First-principles data

ZrTi3Si4 in Cm by vdW-DF-cx → unit cell volume 246.8 Å³, number of formula units Z 2